DFT results

| Formula | Space group | System | Functional | Remark | Result |
|---|---|---|---|---|---|
| As1 In7 P2 Sb4 | No. 160 | - | PBEsol | - | mean atomic volume 31 Å3/atom |
| Bi1 Br3 Cl3 Li2 Rb1 | No. 1 | - | r2SCAN | - | mass per unit volume 3.361 g cm⁻³; mean distance to the closest neighbouring atom 2.686 Å; lattice parameter along the a axis 6.807 Å; lattice constant b 6.808 Å; cell length c 8.932 Å; average distance from Cl to its 3 nearest neighbors 2.630 Å |
| As1 Ge2 Sr5 | No. 140 | - | r2SCAN | - | average Bader volume per Sr atom 23.0 Å3; average Bader volume per Ge atom 41.0 Å3; average Bader volume per As atom 51.1 Å3 |
| Cr3 Mn2 Mo2 Ru1 | No. 47 | - | WC | doubtful | theoretical band gap 0.0 eV |
| Cu1 Fe1 O7 P2 | No. 1 | - | PBEsol+U | signs depend on the cell's orientation | e34 coefficient -0.18 C m⁻²; e36 coefficient -0.01 C m⁻² |
| MgNb2Co3Sb3 | Cc | - | r2SCAN | - | formation enthalpy -0.4 eV per atom |
| As1 In1 Se1 Zn1 | No. 160 | holes | r²SCAN with spin–orbit coupling | The undoped crystal's own electrons and holes change the coefficient by 10 μV/K or more up to 10¹⁹ per cm³ at 900 K, and the second set's often at heavier doping and lower temperature too. Those values hang on the gap, and on giving electrons and holes the same relaxation time. r2SCAN usually makes a gap too narrow. HSE06 gives these bands a gap of 0.90 eV | maximum PF/τ at 300 K with a Seebeck coefficient of at least 100 μV/K in magnitude 3.6 ×10¹⁰ W/(m K² s) |
| amorphous Si64Ca36 oxynitride with 44% N | - | - | r2SCAN | a learned potential made the glass | ε(0) 9.681 |
| Br6 Cs1 Li1 Re1 | No. 163 | - | r²SCAN+rVV10 | - | E_hull 80 meV per atom; cohesion energy 3.21 eV per atom; mass per unit volume 4.22 g cm⁻³; formation energy per atom including spin-orbit coupling -1.060 eV per atom |
| Cl4 Cu1 Pu1 | No. 15 | - | HSE06 | - | theoretical band gap 3.0 eV |
| CoAl(110) on B-ended TaB2(0001) (aluminium diboride structure) | - | - | r²SCAN+rVV10 | - | work of separation (WoS) 3.72 J/m^2; adhesion energy Wad (capped at twice the metal's surface energy) 3.72 J/m^2; angle of contact 67 deg; interfacial distance 1.88 Å |
| Al1 La1 Ni1 Pt1 | No. 160 | - | r2SCAN | - | N(EF) with SOC 0.55 per eV per atom; cohesive energy with SOC 5.15 eV per atom |
| Hf3Ni2RhAl3 | P-62m | - | r2SCAN | - | absolute value of the nuclear quadrupole coupling constant of aluminum 1.14 MHz; highest zero-field quadrupole resonance frequency of the Al nuclei 0.333 MHz |
| Cu1 In4 Pd1 | No. 123 | - | PBEsol | - | compression modulus 81 GPa |
| CsCuAlF6 | C2 | on the lattice of CsAgAlF6 | HSE06 | - | minimum optical phonon frequency ω_min at the Γ point (imaginary modes negative) 47.78 cm^-1 |
| Fe2 K1 La1 O6 | No. 123 | neutral lanthanum-on-potassium antisite, 40-atom simulation cell | WC | - | density of states within about 0.4 eV of the Fermi energy 0.316 states/eV per atom; spin polarization around the Fermi energy -41.39 %; largest on-site spin moment 2.842 Bohr magnetons |